| crystal | space group | functional | result |
|---|---|---|---|
| Cd4Te3Se | P-43m | GGA-PBE | volume of the unit cell 277.8 Å³; number of formula units Z 1 |
| Zn2HfGeO6 | R3 | r²SCAN | volume of the unit cell (hexagonal axes, Z = 3) 319.5 Å³ |